- Y2AgIn in Fm-3m: r²SCAN EPC constant λ 0.38, relative contribution of the three lowest phonon branches to λ 59 %, superconducting critical temperature T_c 0.00 K, superconducting Tc from anisotropic theory 0.00 K, γ (with electron-phonon mass enhancement) 8.0 mJ/(K² mol of formula units), total density of states at E_F (spin up + spin down) 0.62 per eV per atom